Simulation summary

Sr2ZnSbAs [Cmc21] was studied in r2SCAN+rVV10, where its magnitude of the Sb quadrupole coupling constant equals 299 MHz, its highest zero-field quadrupole resonance frequency of the Sb nuclei equals 83.4 MHz, its electric field gradient V_zz at As equals -13.1 ×10²¹ V/m², its EFG asymmetry (As) equals 0.82, its magnitude of the As quadrupole coupling constant equals 98.3 MHz and its highest zero-field quadrupole resonance frequency of the As nuclei equals 54.4 MHz.